Calculations on Fe<sub>3</sub>Co<sub>3</sub>Ni<sub>2</sub> (Pmmm, orthorhombic) with WC yield a total magnetic moment per formula unit of 13.40 μB.
Calculations on CrSnTe<sub>3</sub> (R-3, rhombohedral) with r²SCAN+rVV10 yield a total spin moment per formula unit of 2.56 μB.
With r²SCAN, we obtain for Ca<sub>3</sub>SbO<sub>6</sub> (C2/m, monoclinic) a net moment per formula unit of 1.0 μB.
With r²SCAN+U+rVV10, we obtain for NiMn(OH)<sub>6</sub> (P1, triclinic) a magnetic moment of 5.00 μB/formula unit.
Calculations on TiFeBC (Cmcm, orthorhombic) with r²SCAN yield a net magnetic moment of 0.00 μB/formula unit.
Calculations on Sr<sub>2</sub>Fe<sub>2</sub>OS<sub>2</sub>Br<sub>2</sub> (I4/mmm, tetragonal) with HSE12 (remark: another spin order may be lower) yield a net magnetic moment of 8.00 μB/formula unit.
Calculations on Ba<sub>5</sub>Rh<sub>2</sub>Pd<sub>2</sub>Ge<sub>4</sub>H<sub>5</sub>F (I-4m2, tetragonal) with PBEsol yield a net magnetic moment of 0.00 μB/formula unit.
Calculations on BiIr₂AsS₂ (#4) with r²SCAN+rVV10 yield a total spin moment of 0.00 μB/formula unit.